Simulation summary

Crystal; Symmetry; Method; Remark; Result
orthorhombic perovskite NaOsO₃; -; B3LYP; in its own antiferromagnetic order; magnetic moment 0.00 μB/atom
La8Ge5Bi; I-4; r2SCAN; -; compression modulus 52 GPa
Mg3TaN3; Cmcm; r2SCAN; -; softest optical mode frequency at q = 0 (negative if unstable) 43.01 cm⁻¹
Co2RhIr9; P4/mmm; r2SCAN; -; "cobalt electric field gradient (Vzz) 0.75 ×10²¹ V/m²; magnitude of e²qQ/h at the Co site 7.66 MHz; highest ν_NQR(Co) 1.64 MHz; rhodium electric field gradient (Vzz) -1.06 ×10²¹ V/m²; Rh quadrupolar asymmetry parameter ηQ 0.80"